Simulation summary

formula  symmetry  expt.  method  mean intraband plasma frequency [eV]
hexagonal CNbTlZr  P-6m2  -  r2SCAN, from the Fermi surface  2.83
cubic FeHPd3  Pm-3m  -  r2SCAN, from the Fermi surface  2.65
orthorhombic RuY2  Pnma  -  r2SCAN, from the Fermi surface  1.61
orthorhombic Ge3Na3Ni  Cmcm  -  r2SCAN+rVV10, from the Fermi surface  2.74
Ba3Ga2Al3  P63/mmc  -  r2SCAN+rVV10, from the Fermi surface  2.62
hexagonal CaNi5  P6/mmm  -  r2SCAN, from the Fermi surface  4.28
orthorhombic BePd3  Pnma  -  r2SCAN, from the Fermi surface  3.87
orthorhombic AlGe2Y5  Ama2  -  r2SCAN, from the Fermi surface  1.00
cubic AlPd2Zn  Fm-3m  -  r2SCAN, from the Fermi surface  8.30
orthorhombic GeIrTi  Pnma  -  r2SCAN, from the Fermi surface  2.62
trigonal NaO9Tc3  P-3m1  -  PBEsol, from the Fermi surface  5.31
Y-123 (Y-123)  -  plasma energy = 3.1 eV (300 K, optical reflectance and EELS)  r2SCAN, from the Fermi surface  2.26
tetragonal As2Ni4Y  P42/mnm  -  r2SCAN+rVV10, from the Fermi surface  2.81
tetragonal B2C2La  P4/mbm  -  r2SCAN+rVV10, from the Fermi surface  4.74
ThPtCd  Pnma  -  r2SCAN, from the Fermi surface  3.47
hexagonal InPtY  P-62m  -  r2SCAN, from the Fermi surface  3.87
digenite (Cu9S5)  -  -  r2SCAN+rVV10, from the Fermi surface  2.23
C15 LaRu2  Fd-3m  -  r2SCAN, from the Fermi surface  3.84
tetragonal Al2Pt5Y  I4/mmm  -  r2SCAN, from the Fermi surface  4.18
LuNiIrB  P3212  -  PBE, from the Fermi surface  1.90
rhombohedral B2C2Ti3  R-3m  -  r2SCAN, from the Fermi surface  3.84
rhombohedral AlNiSi2  R-3m  -  r2SCAN+rVV10, from the Fermi surface  4.12
Ba3CrN3  P63/m  -  PBE, from the Fermi surface  1.20
orthorhombic Ba3Si4  Immm  -  r2SCAN+rVV10, from the Fermi surface  2.76
tetragonal In7Pd2Pr  I4/mmm  -  r2SCAN+rVV10, from the Fermi surface  5.22
Sr2Nb5O9  P4/mmm  -  r2SCAN+rVV10, from the Fermi surface  3.11
tetragonal SbZr3  I-42m  -  r2SCAN+rVV10, from the Fermi surface  1.57
tetragonal AsKNi  P4/nmm  -  r2SCAN+rVV10, from the Fermi surface  3.95
ThPaPt2  P21/c  -  r2SCAN, from the Fermi surface  2.47
K5Pd2As2  Cmcm  -  r2SCAN+rVV10, from the Fermi surface  1.52
orthorhombic LiPo3Sr  Cmcm  -  r2SCAN+rVV10, from the Fermi surface  5.86
tetragonal H3Li3Pt  P4/mmm  -  r2SCAN, from the Fermi surface  3.64